## rhombohedral In2O3 in R-3, No. 148
MACE-MPA-0+D3(BJ) (machine-learned potential) results
unit cell volume (hexagonal axes): 412.7 Å³
number of formula units Z: 6
volume per atom: 13.76 Å³

## SrGaAlTe4 in P4/nbm
r2SCAN results
cell volume V (Z = 2): 472.0 Å³
volume per atom: 33.72 Å³

## orthorhombic SnAlAu2Sr in Imm2, No. 44
r2SCAN+rVV10 results
conventional cell volume (10 atoms): 229.7 Å³

## monoclinic YLiBr4 in P2/m, No. 10
HSE06+D3 results
unit cell volume: 182.3 Å³
number of atoms in the cell: 6
volume per atom: 30.39 Å³

## cubic Al2ZnTe4 in Fd-3m, No. 227
r2SCAN+rVV10 results
volume of the conventional unit cell: 1521 Å³
number of atoms in the cell: 56
volume per atom: 27.16 Å³

## rhombohedral SnCd4Se5 in R-3m, No. 166
PBEsol results
conventional cell volume (hexagonal axes): 692.0 Å³
number of atoms in the cell: 30
volume per atom: 23.07 Å³

## Au in Fm-3m
PBEsol results
unit cell volume: 67.90 Å³
number of atoms in the cell: 4

## orthorhombic MoK2OCl5 in Pnma, No. 62
r2SCAN+rVV10 results
cell volume: 872.6 Å³
number of atoms in the cell: 36
volume per atom: 24.24 Å³

## orthorhombic Cu4CaLi in Cmmm, No. 65
PBE results
volume of the conventional unit cell (12 atoms): 194.4 Å³

## tetragonal Co4W in I4/m, No. 87
PBEsol results
unit cell volume (10 atoms): 111.2 Å³

## bcc Ti
AM05 results
unit-cell volume (2 atoms): 33.10 Å³
volume per atom: 16.55 Å³

## L10 GaMn
PBE results
conventional cell volume: 26.98 Å³
number of formula units Z: 1

## orthorhombic HfTiSe4 in Imma, No. 74
r2SCAN results
cell volume: 582.4 Å³
number of formula units Z: 4

## trigonal CdZn2Mg3S3Se3 in P31m, No. 157
PBEsol results
volume of the conventional unit cell: 280.6 Å³
number of atoms in the cell: 12

## rhombohedral SnGeBi2Te5 in R3m, No. 160
optB86b-vdW results
unit cell volume (hexagonal axes, Z = 3): 890.4 Å³

## TiAl in P-3m1
PBEsol results
conventional cell volume: 65.69 Å³
number of atoms in the cell: 4

## orthorhombic Co4Fe3Cr in Fmm2, No. 42
MEAM (force field) results
cell volume (Z = 4): 366.6 Å³
volume per atom: 11.46 Å³

## rhombohedral LaCaTe2 in R-3m, No. 166
r2SCAN+rVV10 results
volume of the unit cell (hexagonal axes, Z = 3): 392.0 Å³

## cubic Sn2Ag in Fm-3m, No. 225
CHGNet 0.3.0 (machine-learned potential) results
unit-cell volume (12 atoms): 319.7 Å³

## monoclinic Ni6PdFe2 in C2/m, No. 12
PBEsol results
cell volume: 199.9 Å³
number of formula units Z: 2

## MgAuGa in P4/nmm
r2SCAN results
unit cell volume (Z = 2): 110.5 Å³
volume per atom: 18.41 Å³

## orthorhombic Zn3Cu2O5 in Imm2, No. 44
SevenNet-l3i5 (machine-learned potential) results
unit-cell volume: 242.6 Å³
number of atoms in the cell: 20

## rhombohedral TiAl9Cu5S20 in R-3m, No. 166
r2SCAN results
cell volume (hexagonal axes, 210 atoms): 3656 Å³
volume per atom: 17.41 Å³

## cubic AuBa2As in Fm-3m, No. 225
PBEsol results
unit-cell volume (16 atoms): 481.5 Å³